Calculated properties

crystal & symmetry & functional & spin contribution to the total magnetic moment with SOC [μB per formula unit] \\
\hline
rhombohedral AlAuSr₂ & No. 160 & r²SCAN+rVV10 & 0.16 \\
cubic Ni₆PtY₁₂ & No. 204 & r²SCAN & 3.66 \\
hexagonal BaH₂PbPt & No. 194 & r²SCAN & 0.49 \\
rhombohedral Cs₂MgO₁₂U₃ & No. 166 & r²SCAN & 0.00 \\